First-principles data

At the HSE06 with r2SCAN's spin-orbit shift level, GaSe on Sb2Te3 shows a calculated bandgap of the bottom layer of 0.718 eV and a calculated bandgap of the top layer of 2.98 eV.
According to HSE06 with r2SCAN's spin-orbit shift, a vertical molybdenum diselenide/tellurium dioxide heterostructure of monolayers has a calculated bandgap of the bottom layer of 3.665 eV and a calculated bandgap of the top layer of 1.795 eV.
At the HSE06 with r2SCAN's spin-orbit shift level, a vertical platinum dioxide/WSi2N4 heterostructure of monolayers shows a calculated bandgap of the bottom layer of 2.730 eV and a calculated bandgap of the top layer of 3.429 eV.
At the HSE06 with r2SCAN's spin-orbit shift level, a vertical zirconium trisulfide/PtTeSe heterostructure of monolayers shows a calculated bandgap of the bottom layer of 1.131 eV and a calculated bandgap of the top layer of 2.013 eV.
According to HSE06 with r2SCAN's spin-orbit shift, In2Se3-oct on TiNBr has a calculated bandgap of the bottom layer of 1.597 eV and a calculated bandgap of the top layer of 1.504 eV.
According to HSE06 with r2SCAN's spin-orbit shift, PbO on BiTeI has a calculated bandgap of the bottom layer of 1.17 eV and a calculated bandgap of the top layer of 3.56 eV.
According to HSE06 with r2SCAN's spin-orbit shift, a vertical calcium hydroxide/platinum disulfide heterostructure of monolayers has a calculated bandgap of the bottom layer of 2.62 eV and a calculated bandgap of the top layer of 5.13 eV.
At the HSE06 with r2SCAN's spin-orbit shift level, a vertical lanthanum oxychloride/molybdenum disulfide heterostructure of monolayers shows a calculated bandgap of the bottom layer of 2.07 eV and a calculated bandgap of the top layer of 5.90 eV.
At the HSE06 with r2SCAN's spin-orbit shift level, a vertical WSTe/W0.5Mo0.5S2 heterostructure of monolayers shows a calculated bandgap of the bottom layer of 2.051 eV and a calculated bandgap of the top layer of 1.649 eV.
According to HSE06 with r2SCAN's spin-orbit shift, a vertical cadmium chloride/molybdenum trioxide heterostructure of monolayers has a calculated bandgap of the bottom layer of 3.04 eV and a calculated bandgap of the top layer of 5.39 eV.
At the HSE06 with r2SCAN's spin-orbit shift level, a vertical aluminum oxychloride/gallium(II) sulfide heterostructure of monolayers shows a calculated bandgap of the bottom layer of 3.30 eV and a calculated bandgap of the top layer of 7.51 eV.
At the HSE06 with r2SCAN's spin-orbit shift level, a vertical lead(II) oxide/tungsten disulfide heterostructure of monolayers shows a calculated bandgap of the bottom layer of 2.04 eV and a calculated bandgap of the top layer of 3.56 eV.
According to HSE06 with r2SCAN's spin-orbit shift, a vertical magnesium hydroxide/arsenene heterostructure of monolayers has a calculated bandgap of the bottom layer of 2.12 eV and a calculated bandgap of the top layer of 4.69 eV.
At the HSE06 with r2SCAN's spin-orbit shift level, a vertical WSi2N4/PtSTe heterostructure of monolayers shows a calculated bandgap of the bottom layer of 1.23 eV and a calculated bandgap of the top layer of 2.73 eV.
At the HSE06 with r2SCAN's spin-orbit shift level, a vertical platinum dioxide/WSTe heterostructure of monolayers (remark: unreliable, as it has next to no gap) shows a calculated bandgap of the bottom layer of 1.65 eV and a calculated bandgap of the top layer of 3.43 eV.